Computed values

Th₂SeI₂ (space group R3̄m) / r²SCAN+rVV10, harmonic / lowest cell-doubling phonon frequency (r2SCAN, negative if imaginary): -11 cm-1 / max. phonon frequency at q = 0 (r2SCAN, without NAC): 226 cm-1 / lowest optical phonon frequency ω_opt(Γ) in r2SCAN (< 0 if imaginary): 62 cm-1 / ω_max (r2SCAN): 228 cm-1 / ω of the most imaginary phonon mode (vdW-corrected r2SCAN, negative, 0 if absent): -11 cm-1
beta-Lu₂Si₂O₇, at 1.5 GPa / TM / electron effective mass m*: 0.47 m₀
81.6ZrO₂–11.7La₂O₃–6.7TiO₂ glass (mol%) / r²SCAN+rVV10 (remark: a learned potential made the glass; this method failed its lab check; its conductivities tend to be low) / κAF(100 K): 0.444 W/mK / κAF(150 K): 0.623 W/mK / κAF(200 K): 0.751 W/mK / κAF(250 K): 0.840 W/mK / κAF(400 K): 0.976 W/mK / κAF(500 K): 1.02 W/mK
La2Al2GeS8 (space group Cmc21) / DFT-r2SCAN / E above hull: 0.0 meV per atom / atomization energy per atom: 4.85 eV atom⁻¹ / density: 3.70 g/cm³
Rb₃KSe₂ (space group P4̄m2) / SCAN / volume per atom: 41.8 Å3/atom
Ca₂LaRh (space group Cmcm) / DFT-r2SCAN / modulus of the lanthanum nuclear quadrupole coupling e²Qq/h: 14.1 MHz / highest ν_NQR(La): 2.97 MHz / Rh-site Vzz: -13.4 ×10²¹ V/m² / EFG asymmetry parameter η at the Rh site: 0.42
CeV₂O₅ (space group Cmcm) / r²SCAN+U / average atomic basin volume of cerium from Bader analysis: 16.9 Å3 / average atomic basin volume of vanadium from Bader analysis: 7.3 Å3 / average atomic basin volume of oxygen from Bader analysis: 12.1 Å3
KEu₂TaO₆ (space group C2/m) / DFT-r2SCAN / average Bader charge of K: 0.83 e / average Bader charge of Eu: 2.10 e / average Bader charge of Ta: 2.84 e / average Bader charge of O: -1.31 e
BaGa(BO3)F2 (space group P63/m), Ba vacancy / DFT-HSE06 / (2+/+) CTL above the VBM: 0.51 eV / (2+/+) CTL below the CBM: 6.71 eV / (+/2-) CTL above the VBM: 1.28 eV / (+/2-) CTL below the CBM: 5.93 eV
Fr2TlLuF6 (space group Fm-3m) / DFT-r2SCAN / heat of formation: -3.31 eV atom⁻¹
SrCa₃Rh (space group P1̄) / DFT-r2SCAN (remark: metallic, and in good metals electrons carry most of the heat) / B/G ratio: 1.87 / longitudinal sound velocity: 3.53 km s⁻¹ / shear-wave speed cs: 1.97 km s⁻¹ / mean sound velocity vm: 2.20 km s⁻¹ / Debye temperature (ΘD): 198 K / minimum lattice thermal conductivity κ_min: 0.38 W/mK
Sr₂CaPd₃Sb₄ (space group P4̄m2), neutral missing antimony atom (site 3 of 3), 30-atom cell, from the pure elements / AM05 (remark: doubtful: it includes the strain energy of another functional's geometry) / defect formation enthalpy ΔHf: 1.74 eV
Rb₂CuFeCl₆ (space group Fm3̄m) / r²SCAN+U / electron effective mass m*: 0.93 m₀
Ti₃Ru₂Al (space group P4/mmm), on the lattice of Ti3Cu2Al / LDA (VWN) / average DOS within approximately ±0.2 eV of the Fermi level: 0.856 states/eV per atom
CsNbBr₆ (space group C2/c) / DFT-HSE06 / calculated E_gap: 2.38 eV
GaS₂BrO₈ (space group C2/m) / DFT-r2SCAN / hole effective mass at 4° from [101]: 1.7 m₀ / hole mass along the b-axis: 3.8 m₀ / hole effective mass at 7° from [101̄]: 43 m₀